crystal, space group, method, result
Al3CoSn2Y3, "P-62m, hexagonal", MS-B86bl, unit cell volume 192.9 Å³; number of formula units Z 1
Ga4Al2SbP2N3, Pm, PET-MAD-S 1.6 (machine-learned potential), unit cell volume (Z = 1) 195.0 Å³
6H-SZn, -, DFT-PBEsol, unit cell volume 230.6 Å³; number of formula units Z 6
C2FeSc, "Amm2, orthorhombic", DFT-PBEsol, unit cell volume 82.17 Å³; number of formula units Z 2; volume per atom 10.27 Å³
Na2TaNbO6, R3, SevenNet-l3i5 (machine-learned potential), unit cell volume (hexagonal axes) 372.1 Å³; number of formula units Z 3
AgCIrY2, "P4/mmm, tetragonal", MS0, unit cell volume 96.55 Å³; number of formula units Z 1; volume per atom 19.31 Å³
Rb3Tl5, C2/c, r2SCAN+rVV10, unit cell volume 1240 Å³; number of formula units Z 4; volume per atom 38.74 Å³
AuBe2, "Fd-3m, cubic", r2SCAN+rVV10, unit cell volume 260.9 Å³; number of atoms in the cell 24